In2CuNaTe4 in I-4; r²SCAN+rVV10; volume 33.4 Å³ per atom
Al2Au6Ge in C2/m; DFT-r2SCAN; quadrupole coupling size (Ge) 33.3 MHz; highest NQR line (Ge) 5.53 MHz
ZnCuYGe2 in I-4m2; DFT-r2SCAN; permittivity at 633 nm (ε1) 3.0; permittivity at 633 nm (ε2) 18
Ca4Ta2O9 in P-3c1; DFT-r2SCAN; formation energy -3.33 eV per atom